First-principles data

At the r2SCAN+U+rVV10 level, Fr3MnBr5 (space group I4/mcm) shows an electron occupation of the 3d subshell per manganese atom of 5.2, a DOS-weighted average of E − E_VBM over occupied Mn 3d states of -2.92 eV, an electron occupation of the 4p subshell per bromine atom of 5.7 and a DOS-weighted average of E − E_VBM over occupied Br 4p states of -1.26 eV.
At the r2SCAN level, Ca₂IrRh₃ (space group #194) shows an electron occupation of the 4d subshell per rhodium atom of 8.4, a band center ε_4d − E_F of occupied Rh states of -2.40 eV, an electron occupation of the 5d subshell per iridium atom of 8.1 and a band center ε_5d − E_F of occupied Ir states of -2.66 eV.